Computed values

Compound, Space group, Case, measured, Theory, Remark, Result
triclinic (CH3Cl)2(Cl2), P-1, -, -, rev-vdW-DF2, -, mass density 1.62 g/cm³; E_compound − E_competing phases 169 meV atom⁻¹
Chevrel-phase YMo6S8, R-3, -, -, r2SCAN meta-GGA, -, mass density 5.60 g/cm³; E_compound − E_competing phases -29 meV atom⁻¹; atomization energy per atom 5.17 eV per atom; DOS at the Fermi level 0.37 per eV per atom
tetragonal FeIr8, I4/mmm, -, -, r2SCAN meta-GGA, -, mass density 20.98 g/cm³; E_compound − E_competing phases 38 meV atom⁻¹; atomization energy per atom 6.88 eV per atom; DOS at the Fermi level 0.87 per eV per atom
tetragonal Ag3SbS4, I-42m, -, -, r2SCAN meta-GGA, -, mass density 4.91 g/cm³; E_compound − E_competing phases 14 meV atom⁻¹; atomization energy per atom 3.05 eV per atom
rhombohedral Zn2W3O8, R-3m, -, -, r2SCAN+U, -, mass density 9.17 g/cm³; E_compound − E_competing phases 73 meV atom⁻¹
cubic ReSTe, F-43m, -1.5% uniaxial strain along [110], -, r2SCAN meta-GGA, -, mass density 8.895 g/cm³; average distance from each atom to its closest neighbor 2.490 Å; distance from rhenium to the closest atom in its first coordination shell 2.330 Å; maximum distance from Re to its first-shell neighbors 2.333 Å; ⟨ε_⊥⟩ 0.361 %
rock-salt cadmium(II) telluride, -, -, "CdTe (F-43m): density 5.86 g/cm³ (300 K); CdTe (zincblende, F-43m): cohesive energy 2.08 eV per atom", r2SCAN+rVV10, -, mass density 7.20 g/cm³; E_compound − E_competing phases 125 meV atom⁻¹; atomization energy per atom 2.29 eV per atom; DOS at the Fermi level 0.43 per eV per atom
glassy Al21.8Ti11.5Si3.7O63, -, -, -, r2SCAN+rVV10, a learned potential made the glass, ρ 3.303 g/cm³; E-modulus 132.711 GPa; average cation CN 4.812; bond length (mean) 1.840 Å; formation energy relative to the pure elements -3.203 eV per atom
monoclinic Ba3Ru2O6(O2)3, C2/m, -, -, r2SCAN meta-GGA, -, mass density 4.49 g/cm³; atomization energy per atom 4.63 eV per atom
monoclinic Sr2CoCrO6, Cm, -, -, r2SCAN+U, -, mass density 5.53 g/cm³; E_compound − E_competing phases 99 meV atom⁻¹
monoclinic Li2Fe3N3, Cm, -, -, r2SCAN meta-GGA, -, mass density 4.66 g/cm³; atomization energy per atom 4.19 eV per atom; DOS at the Fermi level 0.078 per eV per atom
orthorhombic La2Al3Sn, Pmm2, -, -, r2SCAN meta-GGA, -, mass density 5.03 g/cm³; E_compound − E_competing phases 0 meV atom⁻¹; atomization energy per atom 4.28 eV per atom; DOS at the Fermi level 0.41 per eV per atom